When cubic manganese iron nitride Mn3FeN (Pm-3m) is calculated with r²SCAN, the hull distance is 50 meV per atom, the atomisation energy per atom is 4.08 eV/atom, the density of states at the Fermi level is 0.34 per eV per atom, the band value of the electronic specific heat coefficient is 4.00 mJ/(mol K²) and the crystal density is 6.50 g cm⁻³. We ran r²SCAN on orthorhombic intermetallic HfPd3Pt4 (Immm) and found that its hull distance is 51 meV per atom, its atomisation energy per atom is 5.71 eV/atom, its density of states at the Fermi level is 0.60 per eV per atom, its band value of the electronic specific heat coefficient is 11.36 mJ/(mol K²), its crystal density is 17.06 g cm⁻³ and its SOC-corrected formation energy is -0.528 eV/atom. When orthorhombic intermetallic Mg3Ir (Pnma) is calculated with r²SCAN, the hull distance is 24 meV per atom, the atomisation energy per atom is 3.39 eV/atom, the density of states at the Fermi level is 0.32 per eV per atom, the band value of the electronic specific heat coefficient is 3.00 mJ/(mol K²), the crystal density is 5.83 g cm⁻³ and the SOC-corrected formation energy is -0.309 eV/atom. We ran r²SCAN on tetragonal Cu4Ce3As4O2 (I4/mmm) and found that its hull distance is 13 meV per atom, its atomisation energy per atom is 4.93 eV/atom, its density of states at the Fermi level is 0.65 per eV per atom, its band value of the electronic specific heat coefficient is 19.8 mJ/(mol K²) and its crystal density is 7.48 g cm⁻³. When tetragonal intermetallic MoRh5In4 (P4/mmm) is calculated with r²SCAN, the hull distance is 66 meV per atom, the atomisation energy per atom is 4.63 eV/atom, the density of states at the Fermi level is 0.45 per eV per atom, the band value of the electronic specific heat coefficient is 10.6 mJ/(mol K²) and the crystal density is 11.07 g cm⁻³. When tetragonal intermetallic Ti3AuAl2 (P4/mmm) is calculated with r²SCAN, the hull distance is 55 meV per atom, the atomisation energy per atom is 4.56 eV/atom, the density of states at the Fermi level is 0.60 per eV per atom, the band value of the electronic specific heat coefficient is 8.58 mJ/(mol K²), the crystal density is 6.66 g cm⁻³ and the SOC-corrected formation energy is -0.459 eV/atom. We ran r²SCAN on monoclinic yttrium iron germanide Y3FeGe3 (C2/m) and found that its hull distance is 38 meV per atom, its atomisation energy per atom is 4.89 eV/atom, its density of states at the Fermi level is 0.42 per eV per atom, its band value of the electronic specific heat coefficient is 6.86 mJ/(mol K²) and its crystal density is 6.07 g cm⁻³. When rhombohedral lithium cerium zirconium selenide Li4Ce3ZrSe8 (R-3m) is calculated with r²SCAN, the hull distance is 45 meV per atom, the atomisation energy per atom is 4.55 eV/atom, the density of states at the Fermi level is 0.21 per eV per atom, the band value of the electronic specific heat coefficient is 7.8 mJ/(mol K²) and the crystal density is 5.02 g cm⁻³. When ZrNb2Al (Cmcm) is calculated with r²SCAN, the hull distance is 65 meV per atom, the atomisation energy per atom is 5.76 eV/atom, the density of states at the Fermi level is 1.02 per eV per atom, the band value of the electronic specific heat coefficient is 9.64 mJ/(mol K²) and the crystal density is 6.63 g cm⁻³. We ran r²SCAN on monoclinic lanthanum iron gallium carbide La2Fe2Ga2C (C2/m) and found that its hull distance is 81 meV per atom, its atomisation energy per atom is 4.72 eV/atom, its density of states at the Fermi level is 0.25 per eV per atom, its band value of the electronic specific heat coefficient is 4.06 mJ/(mol K²) and its crystal density is 6.65 g cm⁻³. We ran r²SCAN+rVV10 on InSnPo (R-3m) and found that its hull distance is 4 meV per atom, its atomisation energy per atom is 3.04 eV/atom, its density of states at the Fermi level is 0.007 per eV per atom, its band value of the electronic specific heat coefficient is 0.048 mJ/(mol K²), its crystal density is 6.58 g cm⁻³ and its SOC-corrected formation energy is -0.148 eV/atom. We ran r²SCAN on tetragonal intermetallic YScRh2 (P4/mmm) and found that its hull distance is 27 meV per atom, its atomisation energy per atom is 5.70 eV/atom, its density of states at the Fermi level is 0.34 per eV per atom, its band value of the electronic specific heat coefficient is 3.20 mJ/(mol K²) and its crystal density is 7.74 g cm⁻³. We ran r²SCAN+rVV10 on monoclinic intermetallic SrY5Bi6 (C2/m) and found that its hull distance is 25 meV per atom, its atomisation energy per atom is 4.34 eV/atom, its density of states at the Fermi level is 0.21 per eV per atom, its band value of the electronic specific heat coefficient is 6.0 mJ/(mol K²), its crystal density is 7.67 g cm⁻³ and its SOC-corrected formation energy is -1.096 eV/atom. When rhombohedral intermetallic Hf2WCr3 (R-3m) is calculated with r²SCAN, the hull distance is 85 meV per atom, the atomisation energy per atom is 5.15 eV/atom, the density of states at the Fermi level is 0.43 per eV per atom, the band value of the electronic specific heat coefficient is 6.12 mJ/(mol K²), the crystal density is 12.27 g cm⁻³ and the SOC-corrected formation energy is 0.042 eV/atom. We ran r²SCAN on monoclinic sodium manganese vanadium selenide Na2Mn2VSe6 (C2/m) and found that its hull distance is 0.0 meV per atom, its atomisation energy per atom is 3.56 eV/atom, its density of states at the Fermi level is 0.16 per eV per atom, its band value of the electronic specific heat coefficient is 4.2 mJ/(mol K²) and its crystal density is 4.57 g cm⁻³. When Ca3NiC4 (C2/m) is calculated with r²SCAN, the hull distance is 64 meV per atom, the atomisation energy per atom is 5.37 eV/atom, the density of states at the Fermi level is 0.38 per eV per atom, the band value of the electronic specific heat coefficient is 7.20 mJ/(mol K²) and the crystal density is 3.06 g cm⁻³. When tetragonal strontium magnesium rhodium boride SrMg2Rh2B (P4/mmm) is calculated with r²SCAN, the hull distance is 67 meV per atom, the atomisation energy per atom is 4.13 eV/atom, the density of states at the Fermi level is 0.45 per eV per atom, the band value of the electronic specific heat coefficient is 6.36 mJ/(mol K²) and the crystal density is 5.22 g cm⁻³. We ran r²SCAN on tetragonal strontium magnesium platinum germanide SrMg2PtGe (I4mm) and found that its hull distance is 50 meV per atom, its atomisation energy per atom is 3.66 eV/atom, its density of states at the Fermi level is 0.38 per eV per atom, its band value of the electronic specific heat coefficient is 4.50 mJ/(mol K²), its crystal density is 5.97 g cm⁻³ and its SOC-corrected formation energy is -0.687 eV/atom. When trigonal intermetallic Ni3CuGa2 (P-3m1) is calculated with r²SCAN, the hull distance is 22 meV per atom, the atomisation energy per atom is 4.21 eV/atom, the density of states at the Fermi level is 0.51 per eV per atom, the band value of the electronic specific heat coefficient is 7.26 mJ/(mol K²) and the crystal density is 9.10 g cm⁻³. When tetragonal intermetallic Ir2TiIn (I4/mmm) is calculated with r²SCAN, the hull distance is 26 meV per atom, the atomisation energy per atom is 6.00 eV/atom, the density of states at the Fermi level is 0.26 per eV per atom, the band value of the electronic specific heat coefficient is 2.48 mJ/(mol K²), the crystal density is 14.48 g cm⁻³ and the SOC-corrected formation energy is -0.647 eV/atom. We ran r²SCAN on hexagonal intermetallic ScMgAu (P6_3/mmc) and found that its hull distance is 8 meV per atom, its atomisation energy per atom is 3.71 eV/atom, its density of states at the Fermi level is 0.56 per eV per atom, its band value of the electronic specific heat coefficient is 3.99 mJ/(mol K²), its crystal density is 7.52 g cm⁻³ and its SOC-corrected formation energy is -0.687 eV/atom. We ran r²SCAN+rVV10 on tetragonal barium silver indium antimonide Ba2Ag3InSb4 (P-4m2) and found that its hull distance is 44 meV per atom, its atomisation energy per atom is 3.34 eV/atom, its density of states at the Fermi level is 0.22 per eV per atom, its band value of the electronic specific heat coefficient is 5.2 mJ/(mol K²), its crystal density is 7.09 g cm⁻³ and its SOC-corrected formation energy is -0.567 eV/atom. We ran r²SCAN on hexagonal scandium silicide Sc5Si3 (P6_3/mcm) and found that its hull distance is 0.0 meV per atom, its atomisation energy per atom is 5.08 eV/atom, its density of states at the Fermi level is 0.60 per eV per atom, its band value of the electronic specific heat coefficient is 11.36 mJ/(mol K²) and its crystal density is 3.27 g cm⁻³. Experimentally, Sc5Si3 (P63/mcm) has a density of 3.299 g/cm³ (X-ray). We ran r²SCAN on trigonal lithium lanthanum platinum germanide LiLaPt2Ge2 (P-3m1) and found that its hull distance is 5 meV per atom, its atomisation energy per atom is 5.06 eV/atom, its density of states at the Fermi level is 0.36 per eV per atom, its band value of the electronic specific heat coefficient is 5.04 mJ/(mol K²), its crystal density is 10.15 g cm⁻³ and its SOC-corrected formation energy is -0.932 eV/atom. When hexagonal intermetallic La3Ir2In4 (P-6) is calculated with r²SCAN, the hull distance is 1 meV per atom, the atomisation energy per atom is 4.71 eV/atom, the density of states at the Fermi level is 0.54 per eV per atom, the band value of the electronic specific heat coefficient is 11.43 mJ/(mol K²), the crystal density is 9.31 g cm⁻³ and the SOC-corrected formation energy is -0.741 eV/atom. When hexagonal intermetallic Sc6RhBi2 (P-62m) is calculated with r²SCAN, the hull distance is 10 meV per atom, the atomisation energy per atom is 4.47 eV/atom, the density of states at the Fermi level is 0.58 per eV per atom, the band value of the electronic specific heat coefficient is 12.33 mJ/(mol K²), the crystal density is 6.27 g cm⁻³ and the SOC-corrected formation energy is -0.657 eV/atom. When NbVPd2 (P4/mmm) is calculated with r²SCAN, the hull distance is 96 meV per atom, the atomisation energy per atom is 5.07 eV/atom, the density of states at the Fermi level is 1.03 per eV per atom, the band value of the electronic specific heat coefficient is 9.68 mJ/(mol K²) and the crystal density is 9.76 g cm⁻³. We ran r²SCAN on orthorhombic intermetallic Sr2Ag4In3 (Cmce) and found that its hull distance is 64 meV per atom, its atomisation energy per atom is 2.78 eV/atom, its density of states at the Fermi level is 0.40 per eV per atom, its band value of the electronic specific heat coefficient is 8.55 mJ/(mol K²) and its crystal density is 7.17 g cm⁻³. When orthorhombic intermetallic VWCr (Cmcm) is calculated with r²SCAN, the hull distance is 74 meV per atom, the atomisation energy per atom is 5.36 eV/atom, the density of states at the Fermi level is 0.44 per eV per atom, the band value of the electronic specific heat coefficient is 3.09 mJ/(mol K²), the crystal density is 11.76 g cm⁻³ and the SOC-corrected formation energy is 0.027 eV/atom. We ran r²SCAN on monoclinic Sc4SiAsTe2 (P2/m) and found that its hull distance is 21 meV per atom, its atomisation energy per atom is 4.84 eV/atom, its density of states at the Fermi level is 0.33 per eV per atom, its band value of the electronic specific heat coefficient is 6.16 mJ/(mol K²), its crystal density is 4.85 g cm⁻³ and its SOC-corrected formation energy is -1.308 eV/atom. We ran r²SCAN on LaZn3 (Cmcm) and found that its hull distance is 21 meV per atom, its atomisation energy per atom is 2.45 eV/atom, its density of states at the Fermi level is 0.82 per eV per atom, its band value of the electronic specific heat coefficient is 7.72 mJ/(mol K²) and its crystal density is 6.93 g cm⁻³. We ran r²SCAN on MgZn2-type Cd2Yb and found that its hull distance is 5 meV per atom, its atomisation energy per atom is 1.75 eV/atom, its density of states at the Fermi level is 0.72 per eV per atom, its band value of the electronic specific heat coefficient is 5.07 mJ/(mol K²), its crystal density is 9.12 g cm⁻³ and its SOC-corrected formation energy is -0.360 eV/atom.